DFT results

Formula	Space group	Theory	Remark	Result
LaMgSn2	I-42m	r2SCAN + SOC	The undoped crystal's own electrons and holes change the coefficient by 10 μV/K or more up to 10²¹ per cm³ at 300 K, up to 10²¹ at 600 K and up to 10²¹ at 900 K, and the second set's often at heavier doping and lower temperature too. Those values hang on the overlap, and on giving electrons and holes the same relaxation time. r2SCAN can close a real gap. HSE06 gives these bands no gap	thermopower of the undoped material at room temperature assuming DOS-proportional scattering 10 μV K⁻¹; thermopower of the undoped material at 600 K assuming DOS-proportional scattering 18 μV K⁻¹; thermopower of the undoped material at 900 K assuming DOS-proportional scattering 22 μV K⁻¹
rhombohedral Ho$_3$PrRb$_4$Se$_8$	No. 166	r2SCAN+rVV10	4f levels left out	calculated band gap 2.2 eV
orthorhombic ordered ScSb$_{0.75}$P$_{0.25}$	No. 65	r2SCAN	-	V$_{zz}$(P) 0.28 ×10²¹ V/m²; EFG asymmetry parameter η at the P site 0.60
trigonal cadmium metaarsenate	No. 162	r2SCAN	-	CBM effective mass 0.29 mₑ